Computed values

Ca4AsI5 (C2/m)
functional: DFT (r2SCAN)
incompressibility: 20 GPa

CsLiBeI4 (P21/m)
functional: r²SCAN+rVV10
E above hull: 22 meV atom⁻¹
E_coh per atom: 2.92 eV atom⁻¹
density: 4.20 g/cc
formation energy with SOC: -1.170 eV atom⁻¹

C24H32O5 (P1)
functional: r²SCAN+rVV10
E above hull: 167 meV atom⁻¹
E_coh per atom: 4.70 eV atom⁻¹
density: 1.27 g/cc

SmMgPt (P-62m), (11-20) surface
functional: the study of adsorption in BEEF-vdW (on RPBE's structures)
σ_BEEF-vdW(ΔE_ads(N)): 0.39 eV

MnNi5Ga4 (P4/mmm)
functional: PET-OMat-S (machine-learned potential)
incompressibility: 145 GPa

junction between Zn0.625Cd0.375S0.4375Te0.5625 and Hg0.1875Cd0.75Mg0.0625S0.75Se0.25 on InP(001)
functional: HSE06 + SOC
electron barrier from the first layer into the second layer: -0.794 eV
hole barrier from the first layer into the second layer: 0.734 eV
theoretical band gap of the first layer: 1.66 eV
theoretical band gap of the second layer: 1.60 eV

Y2AlSb (Amm2)
functional: r²SCAN+rVV10
plasma frequency: 3.56 eV
Fermi velocity vF (rms): 4.89 ×10⁵ m/s
product of resistivity and mean free path: 19.4 ×10⁻¹⁶ Ω m²
minimum plasma frequency: 2.05 eV
largest intraband plasma frequency: 5.17 eV
product of bulk resistivity and mean free path (ρ0λ) along the optimal axis: 9.18 ×10⁻¹⁶ Ω m²

Mg2TiGeO6 (R3)
functional: DFT (r2SCAN)
density: 4.42 g/cc
decomposition energy ΔEd (compound minus competing phases): 30 meV atom⁻¹
E_coh per atom: 5.67 eV atom⁻¹

Cs2Hg2GeBr4 (I4/mmm)
functional: r²SCAN+rVV10
number of electrons in occupied 4p states per Ge atom: 2.1
number of electrons in occupied 4p states per Br atom: 5.6
VBM-referenced center of mass of the occupied Br 4p partial DOS: -2.74 eV

As2OS2 (P1)
functional: r²SCAN+rVV10
density of states effective mass of holes: 0.89 m_e
effective density of states for holes at T = 300 K: 2.1e+19 per cm³
splitting of the top two valence bands: 0.45 eV

Li2CuBiS4 (I-42m)
functional: DFT (r2SCAN)
remark: doubtful: the gap is so narrow that the bands may be crossed or inverted
theoretical Eg: 0.1 eV

YMgCrS4 (Imma)
functional: r²SCAN shifted to the HSE06 gap
index of refraction for a-polarized light (589 nm): 2.68
b-axis refractive index at 589 nm: 2.60
refractive index nc at 589 nm: 2.60